DFT results

1. Sc4InN5 (scandium indium nitride) in Immm: PET-OMAD-S (machine-learned potential) frequency of the lowest Γ-point optical mode (negative values denote imaginary frequencies) 122.6 cm-1, mean linear expansion coefficient α at 300 K 8.399 ppm/°C, average Grüneisen parameter at 300 K 1.747, C_p at 300 K 197.2 J/(mol K), absolute entropy at 298.15 K 176.3 J/(mol K)
2. VFeRuSi (vanadium iron ruthenium silicide) in F-43m, double counting: fixed, bands: pbesol, kelvin: 600: PBEsol+DMFT at 600 K with a fixed double counting smaller of the magnetic-ion shares of the valence and conduction band edge states in DMFT, taken as 0 when no gap exists or a wide band sets it 0.00 %, electronic heat capacity coefficient by DMFT 25.6 mJ/(mol K²)
3. Sr2RhIr3As4 in P-4m2: r2SCAN energy above the convex hull 43 meV per atom, cohesive energy per atom 4.91 eV/atom, density of states at the Fermi level 0.42 per eV per atom, bare linear specific-heat coefficient γ_b 10.0 mJ/(mol K²), calculated density 10.19 g/cm^3, formation energy per atom including spin-orbit coupling -0.715 eV/atom
4. Gd2SnS5 (gadolinium tin sulfide) in Pbam: r2SCAN molar heat capacity at constant volume at 50 K 49.6 J/(mol K), molar heat capacity at constant volume at 100 K 112.8 J/(mol K), molar heat capacity at constant volume at 200 K 168.0 J/(mol K), molar heat capacity at constant volume at 298 K 184.0 J/(mol K), molar heat capacity at constant volume at 600 K 195.2 J/(mol K), molar heat capacity at constant volume at 1000 K 198.4 J/(mol K)
5. Mg7Si8O22(O2) in C2/m: r2SCAN lattice vibrational entropy at 50 K 20 J/(mol K), lattice vibrational entropy at 100 K 94 J/(mol K), lattice vibrational entropy at 200 K 316 J/(mol K), lattice vibrational entropy at 298 K 534 J/(mol K), lattice vibrational entropy at 600 K 1053 J/(mol K), lattice vibrational entropy at 1000 K 1505 J/(mol K)
6. CaAgF3 (calcium silver fluoride) in Pnma: r2SCAN molar heat capacity at constant volume at 50 K 37.5 J/(mol K), molar heat capacity at constant volume at 100 K 70.0 J/(mol K), molar heat capacity at constant volume at 200 K 102.0 J/(mol K), molar heat capacity at constant volume at 298 K 113.0 J/(mol K), molar heat capacity at constant volume at 600 K 121.5 J/(mol K), molar heat capacity at constant volume at 1000 K 123.5 J/(mol K)
7. V2IrGe in P21/m: r2SCAN energy above the convex hull 117 meV per atom, cohesive energy per atom 5.51 eV/atom, density of states at the Fermi level 0.58 per eV per atom, bare linear specific-heat coefficient γ_b 5.48 mJ/(mol K²), calculated density 11.04 g/cm^3, formation energy per atom including spin-orbit coupling -0.416 eV/atom
8. ScV2B6 (scandium vanadium boride) in P6/mmm: PBEsol+DMFT linear specific heat coefficient γ 7.974 mJ/(mol K²)
9. scandium metaphosphate (ScP3O9) in Cc: r2SCAN molar heat capacity at constant volume at 50 K 31 J/(mol K), molar heat capacity at constant volume at 100 K 79 J/(mol K), molar heat capacity at constant volume at 200 K 153 J/(mol K), molar heat capacity at constant volume at 298 K 202 J/(mol K), molar heat capacity at constant volume at 600 K 273 J/(mol K), molar heat capacity at constant volume at 1000 K 303 J/(mol K)
10. Li4Cr5Ti3O16 (lithium chromium titanium oxide) in P2/m: r2SCAN+U, quasi-harmonic to first order, at constant pressure, with the electrons' part, if any C_p(300 K) from r2SCAN+U 524 J/(mol K)
11. La2Sn2O5 (lanthanum tin oxide) in P2_1/m: PET-MAD, harmonic, at constant volume, on a structure that the potential relaxed and DFT didn't constant-volume heat capacity C_V at 298 K (MLIP, harmonic approximation) 193.5 J/(mol K)
12. GdNi2P2 (gadolinium nickel phosphide) in I4/mmm, -1.6% uniaxial strain along [100]: PBEsol+DMFT linear specific heat coefficient γ 4.260 mJ/(mol K²)
13. HfTi4N6 in Cmcm: r2SCAN energy above the convex hull 11 meV per atom, cohesive energy per atom 6.73 eV/atom, density of states at the Fermi level 0.33 per eV per atom, bare linear specific-heat coefficient γ_b 8.7 mJ/(mol K²), calculated density 6.83 g/cm^3, formation energy per atom including spin-orbit coupling -1.832 eV/atom
14. YScSe3 (yttrium scandium selenide) in Pnma: r2SCAN lattice vibrational entropy at 50 K 22.5 J/(mol K), lattice vibrational entropy at 100 K 67.0 J/(mol K), lattice vibrational entropy at 200 K 137.0 J/(mol K), lattice vibrational entropy at 298 K 183.5 J/(mol K), lattice vibrational entropy at 600 K 268.0 J/(mol K), lattice vibrational entropy at 1000 K 331.5 J/(mol K)
15. tribarium silicate (Ba3SiO5) in I4/mcm: r2SCAN molar heat capacity at constant volume at 50 K 57.6 J/(mol K), molar heat capacity at constant volume at 100 K 108.9 J/(mol K), molar heat capacity at constant volume at 200 K 156.6 J/(mol K), molar heat capacity at constant volume at 298 K 180.0 J/(mol K), molar heat capacity at constant volume at 600 K 208.8 J/(mol K), molar heat capacity at constant volume at 1000 K 218.7 J/(mol K)
16. Zr4MnPdP2 in Pm: PBEsol+DMFT linear specific heat coefficient γ 51.520 mJ/(mol K²)